First-principles data

Compound  Space group  System  Method  Remark  Result
AuCuGe2Lu2  P3m1  -  r2SCAN  doubtful  c-axis Drude plasma frequency 1.092 eV; ρλ product along [001] 184.8 10⁻¹⁶ Ω m²
Al3CoTa2  R-3m  under 5 GPa  PBEsol  doubtful  c-axis Drude plasma frequency 3.795 eV